Simulation summary

According to DFT (r2SCAN), Sn$_{2}$Pb$_{3}$STe$_{4}$ [C2/m, #12] has a mean distance from the Pb site to its 6 nearest neighbours of 3.197 Å.